monoclinic MnFe2(PO4)3 in C2/c was studied in r²SCAN+U, where its mean Bader charge (Mn) equals 1.94 e, its mean Bader charge (Fe) equals 2.05 e, its mean Bader charge (P) equals 3.90 e and its mean Bader charge (O) equals -1.48 e.
Within HSE06+SOC, holes in the valence band of monoclinic LiGaSi2O6 in C2/c is found to have a Seebeck coefficient at 900 K (doping 1e+18 per cm³) of 831 μV/K, a Seebeck coefficient at 900 K (doping 1e+19 per cm³) of 633 μV/K, a Seebeck coefficient at 900 K (doping 1e+20 per cm³) of 435 μV/K and a Seebeck coefficient at 900 K (doping 1e+21 per cm³) of 238 μV/K.
Within DFT-r2SCAN, Ni3CrTe4 in P-43m (remark: metallic, and in good metals electrons carry most of the heat) is found to have a bulk over shear modulus of 2.10, a longitudinal sound speed of 3.26 km/s, a transverse sound speed of 1.76 km/s, a mean sound speed of 1.96 km/s, a Debye temperature of 206 K and a minimum lattice thermal conductivity of 0.47 W/(m K).
Sn3SeS3 in P21/m was studied in r²SCAN+SOC (remark: The undoped crystal's own electrons and holes change the coefficient by 10 μV/K or more up to 10¹⁹ per cm³ at 300 K, up to 10²⁰ at 600 K and up to 10²⁰ at 900 K, and the second set's often at heavier doping and lower temperature too. Those values, of which some even have their sign reversed, hang on the overlap, and on giving electrons and holes the same relaxation time. r2SCAN can close a real gap. HSE06 gives these bands a gap of 0.20 eV), where its undoped Seebeck coefficient with scattering by density of states (300 K) equals 5 μV/K, its undoped Seebeck coefficient with scattering by density of states (600 K) equals 46 μV/K and its undoped Seebeck coefficient with scattering by density of states (900 K) equals 50 μV/K.
Within vdW-DF-cx, FeRh2Ga3 in P4/mmm is found to have a density of states within about 0.2 eV of the Fermi level of 0.434 states/eV per atom.
Within DFT-PBEsol, rhombohedral CoIn2TiO6 in R3 (+1.5% equibiaxial strain in (0001)) is found to have a net magnetic moment of 0.30 μB/atom.
C10H13NO in P21 was studied in r²SCAN+rVV10, where its energy above hull equals 112 meV/atom, its cohesive energy equals 4.78 eV/atom and its density equals 1.22 g/cm³.
Within HSE06+D3(BJ), trigonal TiWS3Se in P3m1 is found to have a computed band gap of 0.00 eV.
rhombohedral MgMnGa2O6 in R3 was studied in r²SCAN+U, where its formation energy equals -2.26 eV/atom.
cubic Ba2HfTiO6 in Fm-3m was studied in r²SCAN for the defects, against the other code's G0W0 band edges, where its p-type doping limit above G0W0's valence-band top equals 1.03 eV and its n-type doping limit below G0W0's conduction-band bottom equals -0.41 eV.
rutile zinc difluoride was studied in RPBE, where its electronic permittivity equals 2.52.
Within r²SCAN+rVV10 with HSE06 band edges, AgGaSe2 (101) on top of AlSb (110) is found to have a valence offset (film less substrate) of -0.54 eV and a conduction offset (film less substrate) of -0.70 eV.
Within DFT-r2SCAN, monoclinic Sb3AlNAs3 in Cm (-3% equibiaxial strain in (001)) (remark: doubtful: it relaxed to a cell whose proportions differ from the given one's by over 8%) is found to have a lowest optical phonon at the zone centre (negative if imaginary) of 27.98 cm⁻¹.
Fe hopping between interstitial positions in zincblende boron nitride (2+ charge state) was studied in DFT-r2SCAN (remark: At the highest saddle the closed shell isn't the lowest electronic state; this method missed its lab check), where its migration barrier (in all three dimensions) equals 3.58 eV.
Within DFT-r2SCAN, hexagonal SrNi3In2 in P6/mmm is found to have an electrons per atom (filled shells, Ni 3d) of 9.0, a band centre from the Fermi level (filled shells, Ni 3d) of -1.50 eV, an electrons per atom (filled shells, In 5s) of 1.3, a band centre from the Fermi level (filled shells, In 5s) of -6.10 eV, an electrons per atom (filled shells, In 5p) of 2.6 and a band centre from the Fermi level (filled shells, In 5p) of -3.00 eV.
monoclinic Na4ZnTeO6 in C2 was studied in DFT-r2SCAN, where its hole mass (at 17° from [101]) equals 8.5 m_e, its hole mass (along b) equals 11 m_e and its hole mass (at 15° from [10−1]) equals 14 m_e.